DFT results

Calculations on Y$_2$Ag$_2$Te$_3$Se in Cm with r2SCAN+rVV10 yield a VB1–VB2 splitting of 0.40 eV.
Calculations on MgAl$_2$Te$_3$Se in P1 with r2SCAN+rVV10 yield a VB1–VB2 splitting of 0.01 eV.
With DFT (r2SCAN), we obtain for Li$_2$Tl(CO$_3$)(PO$_4$) in P2$_1$/m a VB1–VB2 splitting of 0.00 eV.
Calculations on C$_7$H$_5$LaO$_7$S in P$\bar{1}$ with r2SCAN+rVV10 yield a VB1–VB2 splitting of 0.26 eV.
With DFT (r2SCAN), we obtain for SrNdH5 in I41md a VB1–VB2 splitting of 1.43 eV.
With r2SCAN+rVV10, we obtain for C15H9NO3 in P-1 a VB1–VB2 splitting of 0.14 eV.
Calculations on CuScOS in R$\bar{3}$m with DFT (r2SCAN) yield a VB1–VB2 splitting of 0.00 eV.
With DFT (r2SCAN), we obtain for silver hexafluoroantimonate(V) (AgSbF$_6$) in R$\bar{3}$ a VB1–VB2 splitting of 0.00 eV.
With r2SCAN+rVV10, we obtain for C$_5$H$_8$N$_4$O$_6$ in P$\bar{1}$ a VB1–VB2 splitting of 0.05 eV.
Calculations on CoNbTe$_2$ in P3m1 with r2SCAN+rVV10 yield a VB1–VB2 splitting of 0.04 eV.
Calculations on Fr$_2$KSmF$_6$ in Fm$\bar{3}$m with DFT (r2SCAN) yield a VB1–VB2 splitting of 0.00 eV.
With DFT (r2SCAN), we obtain for BiSc(BO$_3$)$_2$ in R$\bar{3}$ a VB1–VB2 splitting of 0.81 eV.
Calculations on Cs$_2$K$_2$ZnSb$_2$ in R$\bar{3}$m with r2SCAN+rVV10 yield a VB1–VB2 splitting of 0.07 eV.
Calculations on KSrVSe4 in P21/m with r2SCAN+rVV10 yield a VB1–VB2 splitting of 0.07 eV.
Calculations on DyHo2YN4 in P2/m with DFT (r2SCAN) yield a VB1–VB2 splitting of 0.00 eV.
With r2SCAN+rVV10, we obtain for Cs2RbMgBr5 in Immm a VB1–VB2 splitting of 0.04 eV.
With DFT (r2SCAN), we obtain for CuRhO$_2$ in P6$_3$/mmc a VB1–VB2 splitting of 0.00 eV.
Calculations on Cu$_2$ZrTeSeS in C2/m with DFT (r2SCAN) yield a VB1–VB2 splitting of 0.47 eV.
Calculations on Sm$_5$O$_4$(SeO$_3$)$_2$Cl$_3$ in C2/m with DFT (r2SCAN) yield a VB1–VB2 splitting of 0.00 eV.
Calculations on simmonsite Na$_2$LiAlF$_6$ with DFT (r2SCAN) yield a VB1–VB2 splitting of 0.00 eV.
With DFT (r2SCAN), we obtain for RbTl(BF4)2 in R-3m a VB1–VB2 splitting of 0.89 eV.
Calculations on WMoSe2S2 in P-3m1 with r2SCAN+rVV10 yield a VB1–VB2 splitting of 0.10 eV.
Calculations on CsAuTe in Pmma with r2SCAN+rVV10 yield a VB1–VB2 splitting of 0.32 eV.
With r2SCAN+rVV10, we obtain for cubic K2TeCl6 in Fm-3m a VB1–VB2 splitting of 1.02 eV.